[r²SCAN+rVV10] Pm-3m Ba3SnO(100) on P42/mnm GeO2(100) (remark: this method failed a lab check: work of separation): work of separation per unit area = 1.76 J m-2
[r²SCAN+rVV10] WO3(010) (monoclinic tungsten trioxide structure)/Ag(001) interface (remark: this method failed a lab check: a work of adhesion's change between two substrates): interface separation energy = 0.710 J m-2, Wad (capped at 2γ_metal) = 0.706 J m-2, contact angle = 117 deg
[DFT-r2SCAN] melt-quenched amorphous molybdenum-iron-phosphorus (54 at.% Mo, 40 at.% Fe and 6 at.% P) (remark: a learned potential made the glass; some cells are partly ordered): harmonic vibrational heat capacity per unit mass at 500 K = 0.320 kJ/(kg K), harmonic vibrational heat capacity per unit mass at 600 K = 0.322 kJ/(kg K)
[DFT-r2SCAN] orthorhombic PbYbCuSe3 (Pnma): nearest-neighbour Cu–Se distance = 2.42 Å, nearest-neighbour Yb–Se distance = 2.84 Å, nearest-neighbour Pb–Se distance = 3.10 Å
[DFT-PBEsol] tetragonal Cd2HgZnSe4 (P-4m2): density = 6.232 g/cc, mean nearest-neighbour (NN) spacing = 2.573 Å, a-axis lattice constant = 4.222 Å, length of lattice vector c = 12.06 Å, avg. NN distance at the Se site (4 neighbors) = 2.596 Å
[DFT-r2SCAN] trigonal Sc4Mg3In2 (P-3m1): elastic shear modulus = 40.1 GPa, Young's modulus of elasticity = 98.3 GPa, Poisson's ratio ν = 0.23, density = 3.88 g/cc, bulk modulus = 59.6 GPa, universal anisotropic index = 0.81
[DFT-r2SCAN] tetragonal PrRh2B2C (I4/mmm): plasma energy = 4.61 eV, RMS Fermi velocity = 5.75 ×10⁵ m/s, ρλ = 14.2 ×10⁻¹⁶ Ω m², smallest intraband plasma frequency = 4.26 eV, largest intraband plasma frequency = 4.77 eV, figure of merit ρλ along the optimal transport axis = 13.4 ×10⁻¹⁶ Ω m²
[DFT-r2SCAN] monoclinic Rb3HSe2O8 (C2/c): bulk-to-shear modulus ratio = 2.04, longitudinal speed of sound = 3.24 km s⁻¹, transverse acoustic velocity = 1.77 km s⁻¹, vm = 1.97 km s⁻¹, Debye temperature (ΘD) = 227 K, κL,min = 0.57 W m-1 K-1
[r²SCAN+rVV10] orthorhombic Ba2CaIr (Immm): electron occupation of the 5p subshell per barium atom = 6.0, occupied Ba 5p band centre relative to EF = -13.82 eV, electron occupation of the 5d subshell per iridium atom = 8.9, occupied Ir 5d band centre relative to EF = -1.78 eV
[GAM] orthorhombic Co4Pt3 (Imm2): DOS within ~0.2 eV of EF = 1.004 states/eV per atom, DOS spin polarization near EF = -70.58 %, maximum local spin moment = 2.023 μ_B
[DFT-r2SCAN] monoclinic Sc4Sb2AsSe (P2/m): electron occupation of the 4s subshell per arsenic atom = 1.6, occupied As 4s band centre relative to EF = -11.48 eV, electron occupation of the 4p subshell per arsenic atom = 4.1, occupied As 4p band centre relative to EF = -3.30 eV, electron occupation of the 4p subshell per selenium atom = 4.8, occupied Se 4p band centre relative to EF = -4.89 eV
[DFT (LDA)] RbCdIrCl6 (P312), (11-20) surface, 6.5 Å film: surface EA = 5.55 eV
[r²SCAN+rVV10] rhombohedral Rb2Na2HgAs2 (R-3m): in-plane (ab) hole effective mass = 2.6 m0, c-axis hole effective mass = 1.6 m0
[r²SCAN+rVV10] triclinic C9H10ClNO5S (P-1): cell volume per atom = 10.1 Å³/atom
[DFT-r2SCAN] trigonal MgTaNbO6 (P-31c): elastic shear modulus = 69.7 GPa, Young's modulus of elasticity = 179 GPa, Poisson's ratio ν = 0.28, density = 6.25 g/cc, bulk modulus = 125 GPa, universal anisotropic index = 0.77
[DFT-r2SCAN] hexagonal LaAuAs (P63/mmc): real part of the relative permittivity at 633 nm = 6.4, ε2 at 633 nm = 13